Computed values

- C8H6BrN [P-1, no. 2]: r2SCAN+rVV10 volume of the conventional unit cell 361.6 Å³, number of formula units Z 2, volume per atom 11.30 Å³
- GdLiO2 [R-3m]: DFT-PBEsol unit-cell volume (hexagonal axes) 185.4 Å³, number of formula units Z 3, volume per atom 15.45 Å³